Formula & Symmetry & Theory & Switching energy barrier ΔE (upper limit) [meV/atom] & Intrinsic coercive field Ec (upper bound) [MV/cm] & E_nonpolar − E_polar [meV/atom] \\
\hline
N₁₁Si₆Y₃ & #100 & DFT (r2SCAN) & 356 & 57.1 & 356 \\